* I4/mmm Sr4As2O(101) on I4/mmm Sr4P2O(101), fit 3: r2SCAN+rVV10 with HSE06 band edges valence band step from Sr$_4$P$_2$O to Sr$_4$As$_2$O 0.204 eV, conduction band step from Sr$_4$P$_2$O to Sr$_4$As$_2$O 0.0468 eV
* AlN(11$\bar{2}$0) on top of orthorhombic BiVO$_4$(010): r2SCAN+rVV10 with HSE06 band edges valence band step from BiVO$_4$ to AlN 0.27 eV, conduction band step from BiVO$_4$ to AlN 2.36 eV